DFT-r2SCAN run on Sr2Pd4GaSb3 (P-4m2) finished: ρ = 7.66 g/cc